PBEsol predicts that spinel CdIn2O4 (Fd-3m) (+0.5% uniaxial strain along [001]) has a frequency of the lowest Γ-point optical mode (negative values denote imaginary frequencies) of 81.94 cm-1.